Simulation summary

1. intermetallic FeNi$_4$Zn$_3$ [No. 123]: r²SCAN energy above hull 18 meV/atom, cohesive energy 3.66 eV/atom, states at Fermi level 0.43 per eV per atom, unenhanced Sommerfeld coefficient 8.16 mJ/(mol K²), density 8.75 g/cm³
2. NaBC$_6$H$_3$F$_5$ [No. 4]: r²SCAN+rVV10 vibrational entropy (50 K) 32 J/(mol K), vibrational entropy (100 K) 78 J/(mol K), vibrational entropy (200 K) 163 J/(mol K), vibrational entropy (298 K) 235 J/(mol K), vibrational entropy (600 K) 411 J/(mol K), vibrational entropy (1000 K) 576 J/(mol K)
3. CuInO$_5$P [No. 62]: r²SCAN vibrational entropy (50 K) 10.4 J/(mol K), vibrational entropy (100 K) 38.4 J/(mol K), vibrational entropy (200 K) 96.8 J/(mol K), vibrational entropy (298 K) 147.2 J/(mol K), vibrational entropy (600 K) 258.4 J/(mol K), vibrational entropy (1000 K) 352.8 J/(mol K)
4. intermetallic ScZn$_2$Al [No. 40]: r²SCAN energy above hull 49 meV/atom, cohesive energy 3.00 eV/atom, states at Fermi level 0.40 per eV per atom, unenhanced Sommerfeld coefficient 3.76 mJ/(mol K²), density 5.14 g/cm³
5. intermetallic SrLaMgZn [No. 216]: r²SCAN energy above hull 107 meV/atom, cohesive energy 2.33 eV/atom, states at Fermi level 0.72 per eV per atom, unenhanced Sommerfeld coefficient 6.80 mJ/(mol K²), density 4.29 g/cm³
6. titanium molybdenum germanide TiMoGe$_4$ [No. 65]: r²SCAN energy above hull 123 meV/atom, cohesive energy 4.48 eV/atom, states at Fermi level 0.38 per eV per atom, unenhanced Sommerfeld coefficient 5.34 mJ/(mol K²), density 7.79 g/cm³
7. Na3AuIn2 [Fd-3m]: r²SCAN energy above hull 4 meV/atom, cohesive energy 2.21 eV/atom, states at Fermi level 0.45 per eV per atom, unenhanced Sommerfeld coefficient 6.42 mJ/(mol K²), density 5.34 g/cm³, formation energy with spin-orbit coupling -0.309 eV/atom
8. intermetallic Ca$_2$InBi$_4$ [No. 139]: r²SCAN+rVV10 energy above hull 83 meV/atom, cohesive energy 2.97 eV/atom, states at Fermi level 0.39 per eV per atom, unenhanced Sommerfeld coefficient 6.51 mJ/(mol K²), density 7.74 g/cm³, formation energy with spin-orbit coupling -0.509 eV/atom
9. Ag8In3 [C2/m]: r²SCAN energy above hull 9 meV/atom, cohesive energy 2.79 eV/atom, states at Fermi level 0.27 per eV per atom, unenhanced Sommerfeld coefficient 7.2 mJ/(mol K²), density 9.86 g/cm³
10. Na2Au2Zn [Immm]: r²SCAN energy above hull 4 meV/atom, cohesive energy 2.43 eV/atom, states at Fermi level 0.29 per eV per atom, unenhanced Sommerfeld coefficient 3.35 mJ/(mol K²), density 7.81 g/cm³, formation energy with spin-orbit coupling -0.336 eV/atom
11. scandium gold germanide ScAuGe [No. 186]: r²SCAN energy above hull 0.0 meV/atom, cohesive energy 4.56 eV/atom, states at Fermi level 0.14 per eV per atom, unenhanced Sommerfeld coefficient 0.99 mJ/(mol K²), density 9.33 g/cm³, formation energy with spin-orbit coupling -0.812 eV/atom
12. tungsten oxide W$_2$O$_5$ [No. 10]: r²SCAN+U states at Fermi level 0.13 per eV per atom, unenhanced Sommerfeld coefficient 2.24 mJ/(mol K²), density 7.89 g/cm³, states at Fermi level with spin-orbit coupling 0.14 per eV per atom
13. Sr2Mg4Ga3Al [P-4m2]: r²SCAN energy above hull 84 meV/atom, cohesive energy 2.51 eV/atom, states at Fermi level 0.48 per eV per atom, unenhanced Sommerfeld coefficient 11.4 mJ/(mol K²), density 3.45 g/cm³
14. thallium neodymium molybdenum oxide TlNdMo$_2$O$_8$ [No. 126]: r²SCAN vibrational entropy (50 K) 46 J/(mol K), vibrational entropy (100 K) 112 J/(mol K), vibrational entropy (200 K) 224 J/(mol K), vibrational entropy (298 K) 310 J/(mol K), vibrational entropy (600 K) 487 J/(mol K), vibrational entropy (1000 K) 632 J/(mol K)
15. intermetallic LaCoAl$_4$ [No. 63]: r²SCAN energy above hull 51 meV/atom, cohesive energy 4.29 eV/atom, states at Fermi level 0.37 per eV per atom, unenhanced Sommerfeld coefficient 5.22 mJ/(mol K²), density 4.61 g/cm³ [experiment: LaCoAl4 (orthorhombic, Pmma): density 4.61 g/cm³]
16. cesium lithium strontium fluoride Cs$_2$Li$_2$SrF$_7$ [No. 12]: r²SCAN energy above hull 67 meV/atom, cohesive energy 4.08 eV/atom, states at Fermi level 0.54 per eV per atom, unenhanced Sommerfeld coefficient 15.2 mJ/(mol K²), density 4.52 g/cm³